DFT results

- AlZn2Ti2 (space group No. 65): r2SCAN cell volume V 154.3 Å³, number of atoms in the cell 10
- SrBiNO2 (space group I4/mcm): PBE conventional cell volume (20 atoms) 321.0 Å³
- Au3PdLa2Ge4 (space group No. 99): r2SCAN volume of the unit cell (10 atoms) 206.1 Å³
- LaZn2Ca (space group No. 225): r²SCAN+D4 unit cell volume 402.9 Å³, number of formula units Z 4
- Zr30In4BCBi18 (space group No. 157): r2SCAN unit cell volume (54 atoms) 1219 Å³
- NbP2 (space group No. 12): PET-OMAD-S (machine-learned potential) unit cell volume (12 atoms) 187.7 Å³
- KNaAl2Ge2 (space group P4mm): PET-OMAD-S (machine-learned potential) volume of the unit cell 140.8 Å³, number of formula units Z 1, volume per atom 23.46 Å³
- LiPrGe (space group P-62m): PBEsol conventional cell volume 191.1 Å³, number of atoms in the cell 9, volume per atom 21.23 Å³
- Sc4GaN5 (space group No. 160): PBE volume of the conventional unit cell (hexagonal axes) 421.3 Å³, number of formula units Z 3
- Ni3B7O13Br (space group No. 219): r2SCAN unit-cell volume 1722 Å³, number of formula units Z 8
- Al2Ni2Mg3O8 (space group No. 12): PBEsol unit cell volume (Z = 2) 276.6 Å³, volume per atom 9.220 Å³
- AuFe (space group R-3m): MACE-MPA-0 (machine-learned potential) unit-cell volume (hexagonal axes) 91.88 Å³, number of atoms in the cell 6
- TaHf3CN3 (space group No. 123): r²SCAN+D3(BJ)-ATM+SOC unit cell volume (8 atoms) 91.34 Å³
- Ca3BAsO3 (space group No. 194): r2SCAN conventional cell volume (16 atoms) 271.4 Å³
- ScNbB3 (space group Cmcm): r2SCAN unit cell volume 210.4 Å³, number of formula units Z 4
- Ir5Rh5Ni2B3 (space group Pmma): PBE unit cell volume 367.8 Å³, number of formula units Z 2, volume per atom 12.26 Å³
- In5SbAlP7 (space group No. 160): r2SCAN unit cell volume (hexagonal axes) 1081 Å³, number of formula units Z 3
- ZnCdGe2As4 (space group P1): PET-OMat-S (machine-learned potential) unit-cell volume 598.7 Å³, number of atoms in the cell 24
- Y2Sc3N5 (space group No. 71): MACE-MPA-0 (machine-learned potential) volume of the unit cell (Z = 2) 257.6 Å³
- MnNbGe (space group No. 189): r2SCAN cell volume V (Z = 3) 138.5 Å³, volume per atom 15.39 Å³
- RhSi (space group No. 14): PBE unit cell volume (8 atoms) 107.6 Å³, volume per atom 13.45 Å³
- ZrTi3S8 (space group P-4m2): LDA volume of the unit cell 229.8 Å³, number of formula units Z 1, volume per atom 19.15 Å³
- Mn3BiTe2 (space group No. 166): r2SCAN volume of the conventional unit cell (hexagonal axes, 18 atoms) 439.6 Å³
- Zn2SSe (space group No. 115): PET-OMat-S+D3(BJ) (machine-learned potential) conventional cell volume 84.07 Å³, number of atoms in the cell 4